SevenNet-l3i5 (machine-learned potential) gives PtCu4 [Immm] a unit cell volume of 126.0 Å³ and a number of atoms in the cell of 10.
r2SCAN+rVV10 predicts that AgSn4Se5 [#87] has a unit cell volume (20 atoms) of 502.8 Å³ and a volume per atom of 25.14 Å³.
DFT-PBEsol gives ZrSiC2 [#160] a unit cell volume (hexagonal axes) of 157.5 Å³ and a number of formula units Z of 3.
r2SCAN+D3(BJ) gives AsSbSeTe2 [#160] a unit cell volume (hexagonal axes) of 851.4 Å³, a number of atoms in the cell of 30 and a volume per atom of 28.38 Å³.
PBE+D3(BJ) predicts that ordered W0.75Mo0.25Se1.25Te0.75 [#6] has a unit cell volume of 256.2 Å³ and a number of atoms in the cell of 12.
DFT (r2SCAN) gives Y4IrO3 [#65] a unit cell volume of 265.5 Å³ and a number of formula units Z of 2.
vdW-DF predicts that Cs2RbInF6 [#148] has a unit cell volume (hexagonal axes, 30 atoms) of 666.0 Å³ and a volume per atom of 22.20 Å³.
DFT (r2SCAN) predicts that Pd2Ge [#194] has a unit cell volume of 89.75 Å³ and a number of atoms in the cell of 6.
DFT-PBEsol gives In4Bi3N [#215] a unit cell volume (Z = 1) of 246.8 Å³.
DFT (r2SCAN) predicts that B3 silver fluoride has a unit cell volume of 153.1 Å³ and a number of atoms in the cell of 8.
r2SCAN+rVV10 gives ordered Mg0.25Cd0.75S [#31] a unit cell volume (16 atoms) of 389.1 Å³.
rMS-RPBEl gives ordered Ba0.75Sr0.25 [#139] a unit cell volume (8 atoms) of 541.0 Å³.